Calculated properties

Calculations on CaMn2GeN4 in P2_1/c with r2SCAN yield a volume of the conventional unit cell (64 atoms) of 743.0 Å³.

With r2SCAN, we obtain for Sc2HfN3 in P-3m1 a unit cell volume (Z = 6) of 411.5 Å³.

Calculations on ZrGe5N8 in I-4 with PET-MAD-S 1.6 (machine-learned potential) yield a volume of the unit cell (28 atoms) of 335.9 Å³.

With rigid-ion Morse (force field), we obtain for tetragonal ZrO2 (remark: doubtful) a cell volume V (Z = 2) of 66.05 Å³.

With PBEsol, we obtain for K2Ti4O9 in C2/m a unit-cell volume (Z = 4) of 791.0 Å³ and a volume per atom of 13.18 Å³.

Calculations on Rb2MgZnF6 in P4/mmm with PET-OMAD-S (machine-learned potential) yield a conventional cell volume (10 atoms) of 136.4 Å³ and a volume per atom of 13.64 Å³.

With PBEsol, we obtain for Hf2NbB6 in P6/mmm a unit cell volume of 85.68 Å³ and a number of formula units Z of 1.

Calculations on Zn2NBr in Pna2_1 with r2SCAN yield a unit cell volume of 288.6 Å³ and a number of formula units Z of 4.

With HSE06, we obtain for ScZrRuIr in Imm2 a cell volume of 134.9 Å³ and a number of formula units Z of 2.

Calculations on macedonite (PbTiO3) with PBEsol+U yield a conventional cell volume of 62.05 Å³ and a number of atoms in the cell of 5.

With r2SCAN, we obtain for Sr2RhZnN in P4/mmm a cell volume of 110.4 Å³ and a number of atoms in the cell of 5.

Calculations on rock-salt ScP with PBE yield a volume of the unit cell of 150.2 Å³ and a number of formula units Z of 4.